Calculations on orthorhombic CaCm2H8 (Immm) with DFT (r2SCAN) yield a sizes of spin moments (with spin-orbit coupling, Cm) of 6.10 μB.
With r2SCAN+U+rVV10, we obtain for KBiCrCl6 (C2/c) a sizes of spin moments (with spin-orbit coupling, Cr) of 3.45 μB and a net spin moment (with spin-orbit coupling) of 3.99 μB per formula unit.
With DFT (r2SCAN), we obtain for hexagonal intermetallic CePdPb (P-62m) a sizes of spin moments (with spin-orbit coupling, Ce) of 1.01 μB and a net spin moment (with spin-orbit coupling) of 1.07 μB per formula unit.
Calculations on tetragonal Al2Co2FeIr2Ti (P-4m2) with DFT (r2SCAN) yield a sizes of spin moments (with spin-orbit coupling, Ti) of 0.17 μB, a sizes of spin moments (with spin-orbit coupling, Fe) of 3.20 μB, a sizes of spin moments (with spin-orbit coupling, Co) of 1.52 μB, a sizes of spin moments (with spin-orbit coupling, Ir) of 0.23 μB and a net spin moment (with spin-orbit coupling) of 6.00 μB per formula unit.
With DFT (r2SCAN), we obtain for tetragonal intermetallic Ta8Fe (I4/mmm) a sizes of spin moments (with spin-orbit coupling, Fe) of 1.80 μB.
Calculations on Cs2Li2PaTe4 (C2/m) with r2SCAN+rVV10 yield a sizes of spin moments (with spin-orbit coupling, Pa) of 0.98 μB.
Calculations on TlFeW2O8 (P-3m1) with r2SCAN+U yield a sizes of spin moments (with spin-orbit coupling, Fe) of 4.07 μB.
Calculations on KTl2RuBr6 (R-3) with r2SCAN+rVV10 yield a sizes of spin moments (with spin-orbit coupling, Ru) of 0.75 μB.